{"compound": "Li3NdC", "space_group": "P4mm", "method": "r²SCAN+rVV10", "remark": "4f moments left out", "magnetic moment [μ_B/atom]": 0.00}
{"compound": "trigonal Rh2H3", "space_group": "P-3m1", "method": "DFT (r2SCAN)", "remark": "the magnetic order is undecided", "magnetic moment [μ_B/atom]": 0.00}
{"compound": "rhombohedral BiAlCl6", "space_group": "R-3", "method": "r²SCAN+rVV10", "magnetic moment [μ_B/atom]": 0.00}
{"compound": "cubic AcPtSb", "space_group": "F-43m", "method": "DFT (r2SCAN)", "magnetic moment [μ_B/atom]": 0.00}